According to r²SCAN, SrBiO3 in P21/c has an electrons per atom (filled shells, Bi 6s) of 1.4, a band centre from the valence band top (filled shells, Bi 6s) of -8.96 eV, an electrons per atom (filled shells, Bi 6p) of 1.2, a band centre from the valence band top (filled shells, Bi 6p) of -4.52 eV, an electrons per atom (filled shells, O 2p) of 5.1 and a band centre from the valence band top (filled shells, O 2p) of -2.71 eV.
At the r²SCAN level, Nd5Co21B4 in P6/mmm shows a density of 8.49 g/cm³, an energy above competing phases of 70 meV/atom and a states at Fermi level of 0.75 per eV per atom.
According to r2SCAN+rVV10, CdIn4Br6 in P4/mnc has an energy above hull of 4 meV/atom, a cohesive energy of 2.71 eV/atom and a density of 5.24 g/cm³.
At the r²SCAN level, Fe$_{2}$Y$_{5}$ in C2/c, monoclinic shows a net moment of 0.0 μB per atom.
At the r2SCAN and r2SCAN+rVV10 level, C$_{6}$H$_{12}$Cl$_{2}$GeSe$_{2}$ in Cmc2$_{1}$, orthorhombic shows a highest polar longitudinal frequency of 3107 cm-1.
At the r²SCAN level, YIrSi2 in Immm shows an energy of formation of -1.0 eV per atom.
At the r²SCAN level, tetragonal WBaO$_{4}$ (at 600 K) shows a median free path (heat carriers) of 8.9 nm, a median speed (heat carriers) of 1.9 km/s and a median lifetime (heat carriers) of 4.0 ps.
According to r²SCAN, MoWNb$_{2}$ in P4/mmm, tetragonal has an elastic constant C13 of 154.7 GPa, an elastic constant C33 of 390.1 GPa, an elastic constant C44 of 54.33 GPa, a Poisson's ratio (Hill average) of 0.352, a longitudinal speed of sound in a polycrystal of 5.415 km/s and a transverse speed of sound in a polycrystal of 2.587 km/s.
At the r2SCAN+U level, V$_{8}$BaO$_{16}$ in P-1, triclinic shows a volume of 12 Å³ per atom.
At the r²SCAN level, the (010) surface of MgCdZn3Te5 in Cm (6.6 Å film) shows a calculated smallest direct gap of 2.280 eV.
At the r²SCAN level, PuCuBaS$_{3}$ in Cmcm, orthorhombic shows an energy above hull of 0.0 meV/atom, a cohesive energy of 4.87 eV/atom, a density of 6.24 g/cm³ and a formation energy with spin-orbit coupling of -1.850 eV/atom.
At the r2SCAN+rVV10 level, Ag$_{2}$BaSb$_{2}$ in P4/nmm, tetragonal shows a colour CIELAB (L*) of 69, a colour CIELAB (a*) of 0.00, a colour CIELAB (b*) of -8 and a colour CIELAB (C*) of 8.
According to r2SCAN+rVV10, Ra4CaCl10 in I4/m has a nearest neighbours (Ca–Cl) of 2.98 Å and a nearest neighbours (Ra–Cl) of 3.20 Å.
According to r²SCAN, Sn$_{4}$RhFe in I422, tetragonal has a plasma frequency of 3.09 eV, a rms Fermi velocity of 3.73 ×10⁵ m/s, a resistivity times mean free path of 20.5 ×10⁻¹⁶ Ω m², a lowest plasma frequency of 3.05 eV, a highest plasma frequency of 3.18 eV and a resistivity times mean free path along best axis of 19.3 ×10⁻¹⁶ Ω m².
At the r²SCAN level, SnHg$_{2}$Gd in P4/mmm, tetragonal shows a net moment of 0.0 μB per atom.
At the BEEF-vdW level, Rh$_{2}$MnYLa in Pmmn, orthorhombic (2 + 2 superlattice) shows a density of states within about 0.4 eV of the Fermi level of 0.804 states/eV per atom, a spin polarisation near the Fermi level of -27.64 % and a largest spin moment on one atom of 3.679 μB.
According to vdW-DF2, the (11-20) facet of YSeF in P6$_{3}$/mmc, hexagonal (7.9 Å film) has a surface ionization energy of 5.9 eV.
At the r²SCAN level, the amorphous-SiO$_{2}$/mostly crystalline HfO$_{2}$ interface with an oxide layer of Nd and W in a 50:50 ratio (remark: a learned potential made the glass) shows a threshold shift of -0.322 V, an added thickness of 3.539 Å and an energy per cation from its crystalline oxide of -0.326 eV.
According to HSE06, Mn$_{2}$PbCaF$_{8}$ in Cmmm, orthorhombic has a sizes of the largest moments within atomic spheres (Mn) of 4.24 μB.
According to PET-OMat-S (machine-learned potential), Al$_{4}$NiCaGe$_{2}$ in R-3m, rhombohedral has a bulk modulus of 67 GPa.
At the r2SCAN+U shifted to the HSE06 gap level, TiMgCsF$_{6}$ in Imma, orthorhombic shows a refractive index at long wavelengths of 1.47, an electronic permittivity of 2.17, a refractive index at 589 nm of 1.48, a birefringence at long wavelengths of 0.011, a birefringence at 589 nm of 0.010 and a Abbe number of 74.
According to r²SCAN, Na2AgTiF8 in Cmmm has a mean electron mass of 26.00 electron masses.
According to r²SCAN, Sn$_{3}$ZnRh$_{4}$La$_{2}$ in P-4m2, tetragonal has an electrons per atom (filled shells, La 5d) of 2.0, a band centre from the Fermi level (filled shells, La 5d) of -2.44 eV, an electrons per atom (filled shells, La 4f) of 0.2, a band centre from the Fermi level (filled shells, La 4f) of -1.70 eV, an electrons per atom (filled shells, Rh 4d) of 8.5 and a band centre from the Fermi level (filled shells, Rh 4d) of -2.41 eV.
At the r²SCAN level, BaBi2O5 in Cmcm shows an energy of formation of -1.6 eV per atom.
According to r2SCAN shifted to the HSE06 gap, huttonite (ThSiO$_{4}$) has a refractive index at long wavelengths of 1.86, an electronic permittivity of 3.44, a refractive index at 589 nm of 1.88, a birefringence at long wavelengths of 0.014, a birefringence at 589 nm of 0.014 and a Abbe number of 62. Experiment gives it a refractive index of 1.9 (huttonite (monazite type), single crystal, at 589 nm, mean index, natural mineral).
At the r2SCAN+rVV10 level, the (001) surface of NaSn4Se5 in I4/m shows a surface energy of 0.3 J/m².
According to r2SCAN+U, Li2Cr3SbO8 in P63mc has a shear modulus of 89 GPa and a Young's modulus of 227 GPa.
According to r²SCAN, GaPd$_{3}$Ba$_{2}$ in Cmcm, orthorhombic has a plasma frequency of 2.73 eV, a rms Fermi velocity of 4.55 ×10⁵ m/s, a resistivity times mean free path of 32.7 ×10⁻¹⁶ Ω m², a lowest plasma frequency of 1.20 eV, a highest plasma frequency of 3.66 eV and a resistivity times mean free path along best axis of 18.8 ×10⁻¹⁶ Ω m².
At the r²SCAN level, InCu$_{3}$Sc$_{4}$ in R-3m, rhombohedral shows a resistivity times mean free path along worst axis of 11.8 ×10⁻¹⁶ Ω m².
At the PBEsol level, Ba4AsS3 in Pm-3m shows an energy of formation of -1.8 eV per atom.
According to HSE06, a (11-20) surface slab of AgBa$_{2}$Si (about 9 Å thick (on the ordered crystal's own axes), with Cu for the outermost Ag) (remark: doubtful: the cells may be in different spin or electronic states, so their differences needn't come from the stated change) has a calculated smallest direct gap of 0.387 eV.
At the HSE06 level, Ti$_{2}$IBr$_{3}$ in Pmn2$_{1}$, orthorhombic shows a calculated least direct gap of 2.74 eV and a calculated band gap with spin-orbit coupling of 2.55 eV.